DFT results

We ran an optimally tuned hybrid (PBE-based) on TlAsS3 (Immm) and found that its tuned percentage of short-range HF exchange is 25.8 % and its position variance ⟨r²⟩ − ⟨r⟩² of the tuning Wannier function is 2.63 Å².

When CsIn5(TeO3)4Br8 (P1) is calculated with an optimally tuned hybrid (PBE-based), the tuned percentage of short-range HF exchange is 44.7 % and the position variance ⟨r²⟩ − ⟨r⟩² of the tuning Wannier function is 1.72 Å².

When Zn3Si2O7 (P21) is calculated with an optimally tuned hybrid (PBE-based), the tuned percentage of short-range HF exchange is 33.5 % and the position variance ⟨r²⟩ − ⟨r⟩² of the tuning Wannier function is 0.82 Å².

When Ag2ZnSnS4 (I-42m) is calculated with an optimally tuned hybrid (PBE-based), the tuned percentage of short-range HF exchange is 26.7 % and the position variance ⟨r²⟩ − ⟨r⟩² of the tuning Wannier function is 2.10 Å².

We ran an optimally tuned hybrid (PBE-based) on MgTe (P63/mmc) and found that its tuned percentage of short-range HF exchange is 39.7 % and its position variance ⟨r²⟩ − ⟨r⟩² of the tuning Wannier function is 2.96 Å².